Computed values

V2PbSr2O8 [R3m] by r2SCAN meta-GGA => electron eff. mass (ab plane) 2.2 m₀, electron m* (∥ c) 1.7 m₀
Ba2V2TeO10 [Pbca] by r2SCAN meta-GGA => m_e*[100] 2.9 m₀, electron m* (∥ c) 13 m₀, electron effective mass along the b axis 27 m₀
copper sulfate [Pnma] by r2SCAN meta-GGA => electron m* (∥ c) 5.8 m₀, m_e*[100] 6.4 m₀, electron effective mass along the b axis 7.2 m₀
Ta2CrO5N [P21] by r²SCAN+U => electron effective mass along the b axis 0.78 m₀, m_e*[100] 0.78 m₀, electron m* (∥ c) 1.1 m₀
Ba7Sb4O [C2/m] by r²SCAN+rVV10 => electron effective mass at 4° from the a axis 0.61 m₀, electron effective mass along the b axis 1.7 m₀, m_e* at 4° from the ab-plane normal 2.4 m₀
AlInF4 [C2/c] by r2SCAN meta-GGA => electron m* (∥ c) 0.46 m₀, electron effective mass along the b axis 0.68 m₀, m_e* (⊥ bc) 32 m₀
NH5AlBP2O9 [P21/c] by r2SCAN meta-GGA => effective mass of electrons at an angle of 5° to [10−1] 0.56 m₀, electron mass transverse to that direction 0.60 m₀
C40H34N4 [P-1] by r²SCAN+rVV10 => electron effective mass along the b axis 0.58 m₀, electron mass in a direction 12° away from the perpendicular to the b–c plane 49 m₀
Ba2LiGeH [P21/m] by r²SCAN+rVV10 => m_e* at 15° from the ab-plane normal 0.31 m₀, electron effective mass along the b axis 0.72 m₀, electron effective mass at 15° from the a axis 5.2 m₀
TlPrP2Se6 [P21/c] by r²SCAN+rVV10 => electron effective mass at 5° from the a axis 0.89 m₀, electron effective mass along the b axis 1.3 m₀, m_e* at 5° from the ab-plane normal 4.2 m₀
CuNa2Cs3As2 [P63/mmc] by r²SCAN+rVV10 => electron eff. mass (ab plane) 0.25 m₀, electron m* (∥ c) 0.31 m₀
RbYS2O8 [P2/c] by r2SCAN meta-GGA => electron effective mass along the b axis 3.8 m₀, electron m* (∥ c) 27 m₀
In5CuTe8 [P-42m] by r²SCAN+rVV10 => electron eff. mass (ab plane) 0.12 m₀, electron m* (∥ c) 0.19 m₀
Ga2GeSe6 [C2/c] by r²SCAN+rVV10 => effective mass of electrons at an angle of 24° to [101] 0.75 m₀, effective mass of electrons at an angle of 15° to [10−1] 1.4 m₀, electron effective mass along the b axis 2.3 m₀
FrZnCmTe3 [Cmcm] by r²SCAN+rVV10 => m_e*[100] 0.32 m₀, electron m* (∥ c) 0.92 m₀, electron effective mass along the b axis 3.7 m₀
PbLa2At2 [P-3m1] by r²SCAN+rVV10 => electron eff. mass (ab plane) 0.30 m₀, electron m* (∥ c) 0.91 m₀
C6H2BrF3 [Pc] by r²SCAN+rVV10 => electron effective mass along the b axis 4.0 m₀, effective mass of electrons at an angle of 13° to [101] 7.6 m₀, effective mass of electrons at an angle of 29° to [10−1] 14 m₀
B8O [C2/m] by r2SCAN meta-GGA => electron effective mass along the b axis 0.42 m₀, electron effective mass at 6° from the a axis 0.70 m₀, m_e* at 6° from the ab-plane normal 1.1 m₀
C14H14Br4O5 [P-1] by r²SCAN+rVV10 => conduction-band effective mass 17° off the ac-plane normal 6.3 m₀, effective mass of electrons at an angle of 11° to [11−1] 7.0 m₀, electron effective mass at 21° from the a axis 13 m₀
Ac2FeCrO6 [P4/mmm] by r²SCAN+U => electron eff. mass (ab plane) 3.9 m₀
cadmium pyrovanadate [P-1] by r2SCAN meta-GGA => effective mass of electrons at an angle of 16° to [1−10] 8.8 m₀, effective mass of electrons at an angle of 12° to [110] 12 m₀, m_e* at 11° from the ab-plane normal 21 m₀
ZrUPbO6 [P-31c] by r2SCAN meta-GGA => electron eff. mass (ab plane) 44 m₀
C7H6ClNO [P21/c] by r²SCAN+rVV10 => m_e* (⊥ bc) 4.5 m₀, electron effective mass along the b axis 31 m₀, electron m* (∥ c) 36 m₀
Cs3AsCl6 [P21/c] by r²SCAN+rVV10 => electron effective mass along the b axis 1.2 m₀, m_e*[100] 1.5 m₀, electron effective mass perpendicular to the ab plane 5.9 m₀